We ran r²SCAN+rVV10 on UPdTlSe₃ [Cmcm] and found that its electron occupation of the 5f subshell per uranium atom is 2.9, its uranium 5f band centre (filled states only, valence band top at zero) is -1.01 eV, its electron occupation of the 4p subshell per selenium atom is 4.3 and its selenium 4p band centre (filled states only, valence band top at zero) is -3.05 eV.
We ran r²SCAN+rVV10 on BiHgAs [R3m] and found that its electron occupation of the 5d subshell per mercury atom is 10, its centroid of the occupied Hg 5d PDOS (EF = 0) is -6.90 eV, its electron occupation of the 6s subshell per bismuth atom is 1.9, its centroid of the occupied Bi 6s PDOS (EF = 0) is -11.26 eV, its electron occupation of the 6p subshell per bismuth atom is 2.9 and its centroid of the occupied Bi 6p PDOS (EF = 0) is -3.59 eV.
When Al₅ZnRh₄ [P4/mmm] is calculated with r2SCAN, the electron occupation of the 4d subshell per rhodium atom is 8.5, the centroid of the occupied Rh 4d PDOS (EF = 0) is -3.54 eV, the electron occupation of the 3d subshell per zinc atom is 9.9, the centroid of the occupied Zn 3d PDOS (EF = 0) is -8.47 eV, the electron occupation of the 3p subshell per aluminum atom is 2.2 and the centroid of the occupied Al 3p PDOS (EF = 0) is -4.85 eV.
When Fe₃HfB₂ [P6/mmm] is calculated with r2SCAN, the electron occupation of the 5d subshell per hafnium atom is 3.0, the centroid of the occupied Hf 5d PDOS (EF = 0) is -3.18 eV, the electron occupation of the 3d subshell per iron atom is 6.8, the centroid of the occupied Fe 3d PDOS (EF = 0) is -2.87 eV, the electron occupation of the 2p subshell per boron atom is 2.7 and the centroid of the occupied B 2p PDOS (EF = 0) is -4.27 eV.
We ran r2SCAN on Ba2TiSnO6 [Fm-3m] and found that its electron occupation of the 5p subshell per tin atom is 0.9, its tin 5p band centre (filled states only, valence band top at zero) is -3.89 eV, its electron occupation of the 2p subshell per oxygen atom is 5.1 and its oxygen 2p band centre (filled states only, valence band top at zero) is -1.84 eV.
We ran r2SCAN on Ga₈AgCu₂ [C2/m] and found that its electron occupation of the 4p subshell per gallium atom is 2.0 and its centroid of the occupied Ga 4p PDOS (EF = 0) is -4.09 eV.
We ran r²SCAN+rVV10 on MnAg₅Br₁₂ [C2/m] and found that its electron occupation of the 4d subshell per silver atom is 9.7, its centroid of the occupied Ag 4d PDOS (EF = 0) is -3.19 eV, its electron occupation of the 3d subshell per manganese atom is 5.2, its centroid of the occupied Mn 3d PDOS (EF = 0) is -3.32 eV, its electron occupation of the 4p subshell per bromine atom is 5.4 and its centroid of the occupied Br 4p PDOS (EF = 0) is -2.44 eV.
When Sn₂ZrSc₃N₂ [P3m1] is calculated with r2SCAN, the electron occupation of the 5p subshell per tin atom is 2.9, the centroid of the occupied Sn 5p PDOS (EF = 0) is -3.04 eV, the electron occupation of the 2p subshell per nitrogen atom is 4.2 and the centroid of the occupied N 2p PDOS (EF = 0) is -4.53 eV.
We ran r2SCAN on Ga₈Cu [I4/mmm] and found that its electron occupation of the 3d subshell per copper atom is 9.7, its centroid of the occupied Cu 3d PDOS (EF = 0) is -3.28 eV, its electron occupation of the 4s subshell per gallium atom is 1.2, its centroid of the occupied Ga 4s PDOS (EF = 0) is -5.40 eV, its electron occupation of the 4p subshell per gallium atom is 1.9 and its centroid of the occupied Ga 4p PDOS (EF = 0) is -4.58 eV.
When HfZrSnC [P-3m1] is calculated with r2SCAN, the electron occupation of the 5d subshell per hafnium atom is 3.0, the electron occupation of the 4d subshell per zirconium atom is 3.0, the centroid of the occupied Zr 4d PDOS (EF = 0) is -2.84 eV, the electron occupation of the 5s subshell per tin atom is 1.4, the centroid of the occupied Sn 5s PDOS (EF = 0) is -7.77 eV and the electron occupation of the 5p subshell per tin atom is 2.8.
When C₇H₂AgI₃O₂ [P2₁/c] is calculated with r²SCAN+rVV10, the electron occupation of the 2p subshell per oxygen atom is 4.7, the oxygen 2p band centre (filled states only, valence band top at zero) is -4.17 eV, the electron occupation of the 5p subshell per iodine atom is 4.9 and the iodine 5p band centre (filled states only, valence band top at zero) is -2.19 eV.
We ran r2SCAN on FeNbLiGe [F4̄3m] and found that its electron occupation of the 4p subshell per germanium atom is 3.3 and its germanium 4p band centre (filled states only, valence band top at zero) is -3.54 eV.
We ran r2SCAN on Zn₂PdLa₂ [C2/m] and found that its electron occupation of the 5d subshell per lanthanum atom is 2.5, its centroid of the occupied La 5d PDOS (EF = 0) is -1.73 eV, its electron occupation of the 4f subshell per lanthanum atom is 0.2, its centroid of the occupied La 4f PDOS (EF = 0) is -1.45 eV, its electron occupation of the 4d subshell per palladium atom is 9.3 and its centroid of the occupied Pd 4d PDOS (EF = 0) is -3.24 eV.
We ran r2SCAN on AlCa₁₂Sr₃ [P4/mmm] and found that its electron occupation of the 3p subshell per aluminum atom is 3.7 and its centroid of the occupied Al 3p PDOS (EF = 0) is -1.13 eV.
We ran r2SCAN on Ni₅Y₂Ge₃ [Cmc2₁] and found that its electron occupation of the 4d subshell per yttrium atom is 2.2, its centroid of the occupied Y 4d PDOS (EF = 0) is -2.61 eV, its electron occupation of the 3d subshell per nickel atom is 8.9, its centroid of the occupied Ni 3d PDOS (EF = 0) is -2.05 eV, its electron occupation of the 4s subshell per germanium atom is 1.4 and its centroid of the occupied Ge 4s PDOS (EF = 0) is -9.46 eV.
When CsFe(SeO4)2 [P-3m1] is calculated with r²SCAN+U, the electron occupation of the 5p subshell per cesium atom is 6.0, the cesium 5p band centre (filled states only, valence band top at zero) is -5.13 eV, the electron occupation of the 3d subshell per iron atom is 5.6, the iron 3d band centre (filled states only, valence band top at zero) is -5.81 eV, the electron occupation of the 4p subshell per selenium atom is 1.4 and the selenium 4p band centre (filled states only, valence band top at zero) is -5.27 eV.
We ran r²SCAN+rVV10 on Ac₃CeCs₃Se₈ [R3̄m] and found that its electron occupation of the 5p subshell per cesium atom is 6.0, its cesium 5p band centre (filled states only, valence band top at zero) is -7.61 eV, its electron occupation of the 5d subshell per cerium atom is 2.1, its electron occupation of the 4f subshell per cerium atom is 1.0, its cerium 4f band centre (filled states only, valence band top at zero) is -0.36 eV and its electron occupation of the 6d subshell per actinium atom is 1.7.
When Ni₂Nb₃ [I4/mmm] is calculated with r2SCAN, the electron occupation of the 4d subshell per niobium atom is 4.3, the centroid of the occupied Nb 4d PDOS (EF = 0) is -2.21 eV, the electron occupation of the 3d subshell per nickel atom is 8.8 and the centroid of the occupied Ni 3d PDOS (EF = 0) is -2.09 eV.
When ilmenite-type NiMnO3 [R-3] is calculated with r²SCAN+U, the electron occupation of the 3d subshell per nickel atom is 8.2, the nickel 3d band centre (filled states only, valence band top at zero) is -2.47 eV, the electron occupation of the 3d subshell per manganese atom is 4.8, the manganese 3d band centre (filled states only, valence band top at zero) is -3.85 eV, the electron occupation of the 2p subshell per oxygen atom is 5.0 and the oxygen 2p band centre (filled states only, valence band top at zero) is -3.16 eV.
When PdNi₂Te₆ [P3̄1m] is calculated with r²SCAN+rVV10, the electron occupation of the 5p subshell per tellurium atom is 4.2 and the centroid of the occupied Te 5p PDOS (EF = 0) is -3.59 eV.
We ran r2SCAN on Ga₃Cu₇Y₂ [P2/m] and found that its electron occupation of the 4p subshell per gallium atom is 2.7 and its centroid of the occupied Ga 4p PDOS (EF = 0) is -3.32 eV.
When Mg₂PbCl₆ [P3̄1m] is calculated with r²SCAN+rVV10, the electron occupation of the 6s subshell per lead atom is 2.0, the lead 6s band centre (filled states only, valence band top at zero) is -5.77 eV, the electron occupation of the 6p subshell per lead atom is 1.2, the electron occupation of the 3p subshell per chlorine atom is 5.7 and the chlorine 3p band centre (filled states only, valence band top at zero) is -1.84 eV.
We ran r2SCAN on Fe2Ni9Sb [P4/mmm] and found that its electron occupation of the 5p subshell per antimony atom is 3.6 and its centroid of the occupied Sb 5p PDOS (EF = 0) is -5.47 eV.
When Al₃ScY₂ [P4/mmm] is calculated with r2SCAN, the electron occupation of the 4d subshell per yttrium atom is 2.3, the centroid of the occupied Y 4d PDOS (EF = 0) is -2.17 eV, the electron occupation of the 3d subshell per scandium atom is 1.9, the centroid of the occupied Sc 3d PDOS (EF = 0) is -1.93 eV, the electron occupation of the 3p subshell per aluminum atom is 2.2 and the centroid of the occupied Al 3p PDOS (EF = 0) is -2.48 eV.
When Pt₄RuW₅ [P4/mmm] is calculated with r2SCAN, the electron occupation of the 5d subshell per tungsten atom is 4.9, the centroid of the occupied W 5d PDOS (EF = 0) is -3.21 eV, the electron occupation of the 4d subshell per ruthenium atom is 7.2, the centroid of the occupied Ru 4d PDOS (EF = 0) is -3.12 eV, the electron occupation of the 5d subshell per platinum atom is 8.8 and the centroid of the occupied Pt 5d PDOS (EF = 0) is -4.62 eV.
When CrLaSbO₆ [Cc] is calculated with r²SCAN+U, the electron occupation of the 5s subshell per antimony atom is 0.7, the antimony 5s band centre (filled states only, valence band top at zero) is -7.84 eV, the electron occupation of the 5p subshell per antimony atom is 1.0, the antimony 5p band centre (filled states only, valence band top at zero) is -4.77 eV, the electron occupation of the 2p subshell per oxygen atom is 4.9 and the oxygen 2p band centre (filled states only, valence band top at zero) is -2.63 eV.
We ran r²SCAN+rVV10 on V₂CoTe₆ [C2/m] and found that its electron occupation of the 5p subshell per tellurium atom is 4.2 and its centroid of the occupied Te 5p PDOS (EF = 0) is -3.01 eV.
When TaNiP8 [P-31c] is calculated with r2SCAN, the electron occupation of the 5d subshell per tantalum atom is 4.2, the centroid of the occupied Ta 5d PDOS (EF = 0) is -3.02 eV, the electron occupation of the 3d subshell per nickel atom is 8.7, the centroid of the occupied Ni 3d PDOS (EF = 0) is -3.19 eV, the electron occupation of the 3p subshell per phosphorus atom is 3.4 and the centroid of the occupied P 3p PDOS (EF = 0) is -4.91 eV.
When GaIr₂Sr₂Si [P4mm] is calculated with r2SCAN, the electron occupation of the 3p subshell per silicon atom is 3.1 and the centroid of the occupied Si 3p PDOS (EF = 0) is -3.64 eV.
When Sn₃Ga₄Au₄ [Immm] is calculated with r2SCAN, the electron occupation of the 5s subshell per tin atom is 1.7, the centroid of the occupied Sn 5s PDOS (EF = 0) is -6.47 eV, the electron occupation of the 5p subshell per tin atom is 2.3 and the centroid of the occupied Sn 5p PDOS (EF = 0) is -3.64 eV.
When CoTm₂Ge₂ [C2/m] is calculated with r2SCAN, the electron occupation of the 4p subshell per germanium atom is 3.0 and the centroid of the occupied Ge 4p PDOS (EF = 0) is -2.99 eV.
We ran r2SCAN on SnZr₂SiTe₂ [P4̄m2] and found that its electron occupation of the 3p subshell per silicon atom is 2.9, its centroid of the occupied Si 3p PDOS (EF = 0) is -3.36 eV, its electron occupation of the 5s subshell per tellurium atom is 1.7, its centroid of the occupied Te 5s PDOS (EF = 0) is -12.16 eV, its electron occupation of the 5p subshell per tellurium atom is 4.3 and its centroid of the occupied Te 5p PDOS (EF = 0) is -3.86 eV.